Simulation summary

Q: What does DFT-r2SCAN give for ZnSe(110) covered by K?
A: The interfacial energy σ is -1.83 J/m2.

Q: What does DFT-r2SCAN give for AlGaN2(0001) covered by ZrCu5?
A: The interfacial energy σ is 0.71 J/m2.

Task: estimate the DFT-r2SCAN result for Ca5Ge3 on Si(110).
Answer: interfacial energy σ 0.523 J/m2

Q: What does DFT-r2SCAN give for Si(110) covered by GdSi, with segregated Ti?
A: The interfacial energy σ is 0.61 J/m2.

Q: What does DFT-r2SCAN give for 3C-SiC(001) covered by In?
A: The interfacial energy σ is 1.75 J/m2.

Task: estimate the DFT-r2SCAN result for Bi on Ge(001).
Answer: interfacial energy σ 0.487 J/m2

Q: What does DFT-r2SCAN give for Si(001) covered by Mo2C?
A: The interfacial energy σ is 1.06 J/m2.

Q: What does DFT-r2SCAN give for AlGaAs2(110) covered by TiN?
A: The interfacial energy σ is 1.75 J/m2.

Q: What does DFT-r2SCAN give for ZnTe(001) covered by Ga?
A: The interfacial energy σ is 0.45 J/m2.

Task: estimate the DFT-r2SCAN result for SiGe(110) covered by La2Sn5.
Answer: interfacial energy σ 0.38 J/m2

Q: What does DFT-r2SCAN give for AlN(0001) covered by AuGa2?
A: The interfacial energy σ is 1.62 J/m2.

Q: What does DFT-r2SCAN give for SiGe(001) covered by VPd2?
A: The interfacial energy σ is -0.50 J/m2.